Q: What does HSE06 give for elpasolite NaK₂AlF₆?
A: The computed energy gap is 9.3 eV.

Task: estimate the HSE06 result for orthorhombic GdMn₂O₅.
Answer: computed energy gap 3.1 eV

Task: estimate the HSE06 result for Y₃P₂ in R-3m.
Answer: computed energy gap 0.0 eV

Task: estimate the HSE06 result for RhP3O9 in P-1.
Answer: computed energy gap 4.1 eV